Computed values

At the PBEsol+DMFT at 600 K with no U on the anions, paramagnetic, at long wavelengths level, Mn2PtO6 (Pnnm) (double counting: following, bands: pbesol, kelvin: 600, wavelength: 633) shows a long-wavelength index of refraction from dynamical mean-field theory of 3.23.